Computed values

In₅Se₅Br (Pmn2₁) by r²SCAN+rVV10 shifted to the HSE06 gap → theoretical absorption threshold measured from the band-gap energy 0.14 eV, direct absorption onset at α = 10 μm⁻¹ 2.41 eV, direct absorption coefficient at 589 nm 4.7 per μm, ideal solar conversion efficiency of a 0.5 micron thick PV cell without phonon-assisted absorption 27.9 %
AgBr₂Cl (Cm) by r²SCAN+rVV10 → me* at 16° from [101] 0.14 m_0, conduction-band effective mass along b 1.6 m_0, me* at 18° from [10−1] 5.1 m_0
orthorhombic BiSbSe₃ (Pnma), vacancy on the Bi sublattice by r²SCAN+rVV10 with HSE06 band edges (remark: further charges may be stable) → ZPL (e⁻ capture at q = -2) 1.06 eV, reorganisation energy λ for electron capture by a centre of charge -2 0.78 eV, mean phonon energy ħω for electron capture at q = -2 12 meV, lower-bound Huang-Rhys factor for capture of an electron by the defect with charge -2 62.2, classical barrier for nonradiative electron capture in the -2 charge state 0.03 eV
ordered Mg₀.₇₅Cd₀.₂₅O (Cmmm) by PBEsol → me* 0.27 m_0
CdI2-type platinum diselenide by PBEsol → electronic DOS in a window of about ±0.2 eV centered on the Fermi energy 0.283 states/eV per atom, mean Fermi speed 4.663 10⁵ m/s
V₅Fe₁₀Ga₄Ge (I4/m), (1 1 0)-oriented surface by r²SCAN → electron work function 4.2 eV
HfPtSnS₆ (Cm) by rev-vdW-DF2 → mean atomic volume 21 Å³ per atom
barium hexafluorostannate (R-3m), uniaxial strain ε = +2% along [11-20] by PBEsol → low-frequency dielectric constant 11
cotunnite (PbCl2) (Pnma), on the r2SCAN+rVV10 structure by an optimally tuned hybrid with spin-orbit coupling → theoretical bandgap 4.9 eV; vs experimental value: band gap = 4.86 eV (orthorhombic, 5 K, from n=1 and n=2 excitons, assumed hydrogenic, exciton series)
Fe2NiPt (Pmmm) by r²SCAN → bare conduction-electron plasma energy Ep 6.38 eV, minimum unscreened ħω_p over polarizations 6.31 eV, plasmonic quality factor −ε1/ε2 at 633 nm 0.03, percentage of solar radiation absorbed by an opaque slab 36 %, visible light transmittance of a 10 nm film 15 %, hyperbolic window width 0.00 eV
cubic zirconium oxysulfide, XPS Zr 3d signal, reference: zirconium, in space group 194 by r²SCAN → electron binding energy with the valence band edge Ev taken as zero 180.29 eV, core-electron binding energy shift (ΔCEBE) 1.49 eV, initial-state contribution to the core-level shift 0.09 eV, screening contribution to ΔEB 1.40 eV
wurtzite CdS (P63mc), -2% uniaxial strain along [0001] by B3PW91 → theoretical smallest direct gap 2.542 eV; vs experimental value: unstrained CdS (wurtzite, P63mc): band gap = 2.42 eV (at Γ)